{"formula": "type-II clathrate Si", "xc": "r2SCAN", "energy above the convex hull [meV atom⁻¹]": 82, "E_coh per atom [eV/atom]": 4.59, "ρ [g/cm³]": 2.00, "measured": "Si (diamond type, Fd-3m): density = 2.33 g/cm³; Si (diamond, Fd-3m): cohesive energy = 456 kJ/mol, or 4.73 eV per atom"}
{"formula": "Na6CdF8", "sg": "Fm-3m", "xc": "r2SCAN", "energy above the convex hull [meV atom⁻¹]": 29, "E_coh per atom [eV/atom]": 3.80, "ρ [g/cm³]": 3.31}
{"formula": "BaCoFeCmO6", "sg": "Cm", "xc": "r2SCAN+U", "remark": "One compound that might be among its lowest competing phases, Ba2Co3FeCm2O12 (structure by analogy, space group Amm2, with 20 atoms in its primitive cell), went uncalculated, so the energy above the hull may be too low", "energy above the convex hull [meV atom⁻¹]": 65}
{"formula": "Cs2PoI4", "sg": "I4/mmm, tetragonal", "xc": "r2SCAN+rVV10", "energy above the convex hull [meV atom⁻¹]": 47, "E_coh per atom [eV/atom]": 2.52, "ρ [g/cm³]": 4.56, "heat of formation with spin-orbit effects included [eV/atom]": -1.123}
{"formula": "C12H9Br2O4P", "sg": "Pc, monoclinic", "xc": "r2SCAN+rVV10", "energy above the convex hull [meV atom⁻¹]": 205, "E_coh per atom [eV/atom]": 5.05, "ρ [g/cm³]": 2.09}
{"formula": "Sn2CdO2Br2", "sg": "C2/m, monoclinic", "xc": "r2SCAN+rVV10", "energy above the convex hull [meV atom⁻¹]": 62, "E_coh per atom [eV/atom]": 3.64, "ρ [g/cm³]": 5.73, "heat of formation with spin-orbit effects included [eV/atom]": -1.215}
{"formula": "Pt2PdCdO6", "sg": "Cmmm, orthorhombic", "xc": "r2SCAN", "energy above the convex hull [meV atom⁻¹]": 0.0, "E_coh per atom [eV/atom]": 4.21, "ρ [g/cm³]": 10.02, "heat of formation with spin-orbit effects included [eV/atom]": -0.865}
{"formula": "CoK3Br5", "sg": "I4/mcm, tetragonal", "xc": "r2SCAN+U+rVV10", "energy above the convex hull [meV atom⁻¹]": 5, "ρ [g/cm³]": 3.42}